Calculated properties

ordered In₀.₇₅Ga₀.₂₅Sb (space group R3m, rhombohedral) by PET-OMat-S (machine-learned potential) -> unit cell volume (hexagonal axes, 24 atoms) 839.3 Å³
Ca-Cu-Ga-Al compound CaCu₂GaAl (space group Imm2, orthorhombic) by r²SCAN -> cell volume V (10 atoms) 174.8 Å³
zirconium tungsten silicide Zr₂WSi₂ (space group P4/mbm, tetragonal) by PBEsol -> unit cell volume 166.8 Å³, number of formula units Z 2, volume per atom 16.68 Å³
rubidium aluminum fluoride RbAlF₃ (space group Fm3̄m, cubic) by r²SCAN -> volume of the unit cell 649.6 Å³, number of formula units Z 8
Ti-Au-Zn compound TiAuZn₂ (space group P4/mmm, tetragonal) by MS-PBEl -> unit cell volume (Z = 1) 62.18 Å³
Fr2CuAgTiSe4 (space group C222) by HSE06 -> cell volume V 556.3 Å³, number of atoms in the cell 18
lithium calcium iodide Li₂CaI₄ (space group C2/m, monoclinic) by r²SCAN -> volume of the conventional unit cell (14 atoms) 517.4 Å³
sodium niobate (space group Amm2, orthorhombic) by PBEsol -> unit cell volume 123.5 Å³, number of atoms in the cell 10, volume per atom 12.35 Å³
BaSr7Ta32O88 (space group P312) by r²SCAN -> cell volume V (128 atoms) 1684 Å³, volume per atom 13.16 Å³
MgYPd2 (space group P4/mmm) by HSE06 -> volume of the conventional unit cell 75.62 Å³, number of formula units Z 1
TiMoS4 (space group Cm) by r2SCAN+D3(BJ) -> unit cell volume (Z = 2) 219.6 Å³
Li2PbGeTeS2Se (space group Cm) by optPBE-vdW -> volume of the conventional unit cell 392.2 Å³, number of formula units Z 2
Ti₃Se₅S (space group P31m, trigonal) by HSE06+D3(BJ) -> unit-cell volume 178.9 Å³, number of formula units Z 1, volume per atom 19.88 Å³
B1 silver bromide by HSE06 -> cell volume V (8 atoms) 198.2 Å³, volume per atom 24.78 Å³
Ta2V2C3N (space group Fmm2) by PBEsol -> volume of the conventional unit cell 321.7 Å³, number of atoms in the cell 32, volume per atom 10.05 Å³
Mg3ZnSe4 (space group P3m1) by PET-OMAD-S (machine-learned potential) -> cell volume V 201.4 Å³, number of formula units Z 1, volume per atom 25.18 Å³
CrAg8 (space group I4/mmm) by PBEsol -> cell volume V (Z = 2) 297.7 Å³, volume per atom 16.54 Å³
mercury zinc telluride HgZn₅Te₆ (space group Cm, monoclinic) by r²SCAN -> volume of the unit cell (24 atoms) 710.3 Å³
Hf-Co-Au compound Hf₅Co₂Au (space group I4/mcm, tetragonal) by r²SCAN -> volume of the conventional unit cell 585.6 Å³, number of formula units Z 4
Ni-Ti-Al compound Ni₂TiAl (space group Fm3̄m, cubic) by PET-OMat-S (machine-learned potential) -> unit cell volume 204.0 Å³, number of atoms in the cell 16
Ti-Fe-Ga compound TiFe₂Ga (space group P4/mmm, tetragonal) by PET-OMat-S (machine-learned potential) -> cell volume V (Z = 1) 50.18 Å³
Ta-V compound Ta₆V₇ (space group R3̄m, rhombohedral) by r²SCAN -> unit cell volume (hexagonal axes) 607.6 Å³, number of atoms in the cell 39
alpha′-InAg₃ (space group Pm3̄m, cubic) by PBEsol -> volume of the unit cell 70.86 Å³, number of atoms in the cell 4, volume per atom 17.71 Å³
indium aluminum tin oxide InAlSnO₅ (space group Pbam, orthorhombic) by r2SCAN+rVV10 -> cell volume (32 atoms) 357.8 Å³